Calculated properties

1. Nb5VMo2 in C2, -4.5% uniaxial strain along [100], other dimensions held: DFT (PBEsol) lowest zone-center optical phonon frequency (negative if imaginary) 161.6 cm^-1
2. Pd(111) deposited on YVO4(100) (zircon structure): r2SCAN+rVV10 interface spacing 1.96 Å